| formula | symmetry | method | remark | magnetic moment [μB per formula unit] |
|---|---|---|---|---|
| SrIn2S4 | Cccm, No. 66 | r2SCAN+rVV10 | - | 0.00 |
| VCoRuPt | Pmmm | r2SCAN | - | 1.51 |
| triclinic CeP5O14 | - | r2SCAN+U | - | 1.0 |
| Zr2Os5IrB | I4mm, No. 107 | r2SCAN | - | 0.00 |
| MgZn3AlAsS4 | P1, No. 1 | r2SCAN | - | 0.00 |
| Ba2VO4 | I4/mmm, No. 139 | HSE06 | other calculations of this phase find no net moment | 1.00 |
| Ca3Al2Sb4 | Pnnm | r2SCAN | - | 0.00 |
| Ru2Os4B7H | P6_3/mmc, No. 194 | PBEsol | - | 0.00 |
| CdSc2S4 thiospinel | - | HSEsol | - | 0.00 |
| NH3S4Cl2 | P-1, No. 2 | r2SCAN+D4 | - | 0.00 |
| orthorhombic YFeO3 | Pnma, No. 62 | optB86b-vdW | in its own antiferromagnetic order | 0.00 |
| Ba2HfO4 | I4/mmm, No. 139 | r2SCAN | - | 0.00 |